Computed values

r2SCAN predicts that Hf2NiSi2 (hafnium nickel silicide) (space group No. 12) has a stiffness coefficient c44 of 118 GPa, a stiffness coefficient c55 of 102 GPa, a stiffness coefficient c66 of 110 GPa, a stiffness coefficient c15 of -13.2 GPa, a stiffness coefficient c25 of 15.1 GPa and a stiffness coefficient c35 of 9.4 GPa.
r2SCAN gives BaBi2Nb2O9 (space group Cmc21) a volume per atom of 14 Å³/atom.
r²SCAN+rVV10 gives Rb6Au3BrCl2 (space group C2/m) a heat of formation of -1.2 eV per atom.
r2SCAN predicts that PtGeSi (space group No. 14) has a main component V_zz of the EFG tensor at Ge of 3.11 ×10²¹ V/m², a Ge quadrupolar coupling constant C_Q (absolute value) of 14.7 MHz, a highest-frequency Ge NQR line of 2.44 MHz, a main component V_zz of the EFG tensor at Si of -3.97 ×10²¹ V/m² and a Si quadrupolar asymmetry parameter η_Q of 0.87.
r²SCAN with HSE06's shift gives amorphous 62.4TiO2–17.6Ga2O3–20SiO2 (mol%) (remark: a learned potential made the glass) a theoretical Tauc-plot optical bandgap of 4.195 eV and a n at 633 nm of 2.045.
r2SCAN gives Ta2P5 (space group Pnma) a 400–700 nm absorption cross section per volume of a sphere in water in the small-particle limit of 7.8 μm²/μm³ and a 700–1350 nm absorption cross section per volume of a sphere in water in the small-particle limit of 4.2 μm²/μm³.
r2SCAN gives Ca4Au5Sn3 (space group Cm) a first-neighbor distance r(Au–Sn) of 2.71 Å, a shortest Au–Au distance of 2.77 Å and a first-neighbor distance r(Ca–Au) of 3.10 Å.
r2SCAN gives YNi3Pt2 intermetallic (space group No. 191) a theoretical electronic band gap E_g with SOC included of 0.00 eV.